Simulation summary

[r2SCAN+rVV10] hexagonal ZnO (11-20) deposited on cubic Si (100): interface separation energy = 1.87 J/m^2, shortest nearest-neighbour distance across the interface = 1.71 Å, interface dipole Δ = -0.20 eV
[r2SCAN+rVV10] cubic LaN (100) deposited on rhombohedral RbLaO2 (10-14): interface separation energy = 1.33 J/m^2, shortest nearest-neighbour distance across the interface = 2.49 Å, interface dipole Δ = 1.23 eV
[r2SCAN+rVV10] Hf2PTe2 (2L) (remark: this method failed a lab check: work of separation): separation work = 0.349 J/m^2
[r2SCAN+rVV10] sillenite-type Bi12GeO20 (110) deposited on cubic HfO2 (110): interface separation energy = 1.66 J/m^2, shortest nearest-neighbour distance across the interface = 2.06 Å, interface dipole Δ = 0.29 eV
[r2SCAN+rVV10] Mn5Si3-type Ti5Si3 (0001) deposited on trigonal HfS2 (0001) (remark: this method failed a lab check: work of separation): interface separation energy = 1.81 J/m^2
[r2SCAN+rVV10] matlockite-type NdOCl (001) deposited on orthorhombic PbBi2S4 (001): interface separation energy = 0.327 J/m^2, shortest nearest-neighbour distance across the interface = 3.22 Å, interface dipole Δ = 0.204 eV
[r2SCAN+rVV10] trigonal PtSe2 (0001) deposited on tetragonal NbP (103): interface separation energy = 0.655 J/m^2, shortest nearest-neighbour distance across the interface = 2.71 Å, contact potential difference V_CPD = 0.0107 eV
[r2SCAN+rVV10] monoclinic Ga4GeO8 (001) deposited on B3 AlSb (110): interface separation energy = 1.97 J/m^2, shortest nearest-neighbour distance across the interface = 1.74 Å, interface dipole Δ = 0.69 eV
[r2SCAN+rVV10] cubic Mg2Sn (110) deposited on tetragonal AgInSe2 (101): interface separation energy = 0.99 J/m^2, shortest nearest-neighbour distance across the interface = 2.59 Å, interface dipole Δ = -0.64 eV
[r2SCAN+rVV10] β-Ta2N (11-2-1) deposited on orthorhombic LaRh (111): interface separation energy = 2.84 J/m^2, shortest nearest-neighbour distance across the interface = 2.48 Å, contact potential difference V_CPD = 1.10 eV
[r2SCAN+rVV10] orthorhombic perovskite BaTiO3 (100) deposited on half-Heusler HoNiSb (100): interface separation energy = 1.69 J/m^2, shortest nearest-neighbour distance across the interface = 1.80 Å, interface dipole Δ = 0.26 eV
[r2SCAN+rVV10] hexagonal Hf5Ge3 (10-10) deposited on cubic CoSi2 (111): interface separation energy = 3.81 J/m^2, shortest nearest-neighbour distance across the interface = 2.57 Å, contact potential difference V_CPD = -1.38 eV
[r2SCAN+rVV10] wurtzite-stannite Cu2MgSiS4 (010) deposited on tetragonal CdZnTe2 (100) [zincblende (110)]: interface separation energy = 0.491 J/m^2, shortest nearest-neighbour distance across the interface = 2.63 Å, interface dipole Δ = -0.00388 eV
[r2SCAN+rVV10] CuAu (101) deposited on X2 oxyorthosilicate-structured Y2SiO5 (−111) (remark: this method failed a lab check: a work of adhesion's change between two substrates): work of interfacial separation per unit area = 0.99 J/m^2, work of adhesion Wad (at most 2γ_metal) = 0.99 J/m^2, wetting angle = 107 °
[r2SCAN+rVV10] fcc Cu (110) deposited on β-Zr2N2S (10-10) (remark: this method failed a lab check: work of separation): interface separation energy = 1.52 J/m^2
[r2SCAN+rVV10] rhombohedral AlF3 (0001) deposited on rhombohedral ZnPtF6 (01-12): interface separation energy = 0.882 J/m^2, shortest nearest-neighbour distance across the interface = 1.81 Å, interface dipole Δ = 1.99 eV
[r2SCAN+rVV10] Fm-3m Al(111) on P63/mcm Y5Si3(0001): interface separation energy = 1.93 J/m^2, shortest nearest-neighbour distance across the interface = 2.56 Å, contact potential difference V_CPD = 1.67 eV
[r2SCAN+rVV10] Ibam V6Si5(110) on Pm-3m TiIr3(110): interface separation energy = 5.36 J/m^2, shortest nearest-neighbour distance across the interface = 2.34 Å, contact potential difference V_CPD = 0.13 eV
[r2SCAN+rVV10] tetragonal Cr5B3 (001) deposited on scheelite-type SrZnF4 (001) (remark: this method failed a lab check: work of separation): interface separation energy = 1.31 J/m^2
[r2SCAN+rVV10] monoclinic AlNbO4 (110) deposited on cubic LaAlO3 (110): interface separation energy = 2.07 J/m^2, shortest nearest-neighbour distance across the interface = 1.86 Å, interface dipole Δ = 0.62 eV
[r2SCAN+rVV10] pyrochlore Gd2Sn2O7 (110) deposited on cubic CdS (110): interface separation energy = 0.565 J/m^2, shortest nearest-neighbour distance across the interface = 2.18 Å, interface dipole Δ = -0.453 eV
[r2SCAN+rVV10] Au (001) deposited on rhombohedral oxyfluoride-structured YOF (0001) (remark: this method failed a lab check: a work of adhesion's change between two substrates): work of interfacial separation per unit area = 0.46 J/m^2, work of adhesion Wad (at most 2γ_metal) = 0.46 J/m^2, wetting angle = 132 °
[r2SCAN+rVV10] fcc Ni (100) deposited on B1 LiF (100) (remark: this method failed a lab check: work of separation): interface separation energy = 0.43 J/m^2
[r2SCAN+rVV10] face-centered cubic Au (111) deposited on cubic Ba2MgWO6 (111) (remark: this method failed a lab check: work of separation): interface separation energy = 0.860 J/m^2
[r2SCAN+rVV10] hexagonal ZnO (11-20) deposited on cubic AlP (110): interface separation energy = 1.56 J/m^2, shortest nearest-neighbour distance across the interface = 1.76 Å, interface dipole Δ = -0.58 eV
[r2SCAN+rVV10] β-DyH2 (111) deposited on α-Ti3AlC2 (0001): interface separation energy = 2.27 J/m^2, shortest nearest-neighbour distance across the interface = 1.98 Å, contact potential difference V_CPD = -1.72 eV
[r2SCAN+rVV10] CsCl-type PrMg (110) deposited on orthorhombic SrZrO3 (010) (remark: this method failed a lab check: work of separation): interface separation energy = 1.34 J/m^2
[r2SCAN+rVV10] I-42d CdSnP2(110) on R-3m RbNdSe2(10-11): interface separation energy = 0.43 J/m^2, shortest nearest-neighbour distance across the interface = 2.62 Å, interface dipole Δ = 1.83 eV
[r2SCAN+rVV10] cubic TaN (100) deposited on rhombohedral Sb2Te3 (0001) (remark: this method failed a lab check: work of separation): interface separation energy = 0.820 J/m^2
[r2SCAN+rVV10] B1 KF (100) deposited on cubic Ge (100): interface separation energy = 0.285 J/m^2, shortest nearest-neighbour distance across the interface = 1.92 Å, interface dipole Δ = -2.28 eV
[r2SCAN+rVV10] tetragonal CaMoO4 (001) deposited on tetragonal ZnP2 (001): interface separation energy = 0.62 J/m^2, shortest nearest-neighbour distance across the interface = 2.11 Å, interface dipole Δ = -0.53 eV
[r2SCAN+rVV10] Pm-3m MgPd(111) on P63/mmc Zr2InN(0001): interface separation energy = 3.55 J/m^2, shortest nearest-neighbour distance across the interface = 2.58 Å, contact potential difference V_CPD = -0.11 eV